First-principles data

Ca2Mg6In3 in No. 189 by DFT-r2SCAN => E above hull 92 meV atom⁻¹, atomisation energy per atom 2.15 eV per atom, density of states at the Fermi energy 0.51 per eV per atom, band value of the electronic specific heat coefficient 13.2 mJ/(mol K²), volumetric mass density 3.20 g/cc